r2SCAN with HSE06 band edges gives a chromium-on-zinc substitution (Cr_{Zn}) in orthorhombic Cu2ZnGeS4 a (+/0) CTL above the VBM of 0.61 eV, a donor ionization energy (+/0) of 1.16 eV, an acceptor ionization energy (0/−) of 1.42 eV and a (0/−) CTL below the CBM of 0.35 eV.

r2SCAN+rVV10 predicts that TmAgTe2 (#164) has a first-neighbor distance r(Ag–Te) of 3.01 Å and a first-neighbor distance r(Tm–Te) of 3.04 Å.